formula & symmetry & method & result \\
\hline
trigonal CaYCo$_2$Ge$_2$ & P$\bar{3}$m1, No. 164 & HSE06 hybrid DFT & lowest q = 0 optical phonon frequency ν$_{opt}$ (minus sign if imaginary) 101.5 cm⁻¹ \\
tetragonal K$_2$SrTa$_2$O$_7$ & I4/mmm, No. 139 & r2SCAN shifted to the HSE06 gap & long-wavelength refractive index 1.93; high-frequency dielectric constant 3.74; refractive index at 589 nm 1.97; birefringence Δn at long wavelengths 0.052; Δn at 589 nm 0.052; V$_d$ 33 \\
monoclinic Na$_3$Ca$_2$AuO$_6$ & C2/m, No. 12 & r2SCAN meta-GGA & valence-band separation E$_{v1}$ − E$_{v2}$ 0.16 eV \\
Zr6N6TeS2 & P-31m & PET-MAD-S 1.6 (machine-learned potential) & K$_0$ 146 GPa \\